Simulation summary

Formula	Symmetry	Theory	Remark	Mean electron mass [m_e]
MnCrV4O12	P1, no. 1	r2SCAN+U	-	13.00
Mg4PuN5	I4/m, no. 87	DFT (r2SCAN)	-	2.80
double perovskite Bi2NiMnO6	P21/c, no. 14	r2SCAN+U	-	0.73
CaAl2Si6O16·5H2O	P21, no. 4	DFT (r2SCAN)	-	0.52
Na6CdI8	Fm-3m, no. 225	r2SCAN+rVV10	-	0.46
Ag2CoScF7	Imma, no. 74	r2SCAN+U	-	0.62
Hg2Zn3Cd5S4Se6	Cm, no. 8	DFT (r2SCAN)	-	0.09
HgTl2PbBr4	C2/m, no. 12	DFT (r2SCAN)	-	0.35
NaPbCl3	Pm, no. 6	optB86b-vdW	-	0.73
Cl	C2/m, no. 12	rVV10	doubtful	0.67
CaZn3V4O12	P-1	r2SCAN+U	-	3.70
C12H13N3O2S	P-1, no. 2	r2SCAN+rVV10	-	1.90
NdSe2	P21/c, no. 14	r2SCAN+rVV10	-	0.37
HfOHI	R-3m, no. 166	r2SCAN+D3(BJ)	doubtful	0.82
WSe2	P-6m2, no. 187	r2SCAN+D3(BJ)	-	0.52
AgCuAl2Se4	I-42m, no. 121	r2SCAN+rVV10	-	0.15
C10H5Cl2NO2	P-1	r2SCAN+rVV10	-	11.00
PbGeS3	P21/c, no. 14	r2SCAN+rVV10	-	0.87
Na2SbF5	P212121, no. 19	DFT (r2SCAN)	-	1.80
BaZn(SO4)2	P-3, no. 147	DFT (r2SCAN)	-	0.54
SrMoON2	P1	DFT (r2SCAN)	-	1.20
MgTe6O13	R-3	DFT (r2SCAN)	-	4.50
CdMg3S3Se	Amm2, no. 38	DFT-PBEsol	-	0.20
Rb2HgGeSe4	I-4	HLE17	-	0.50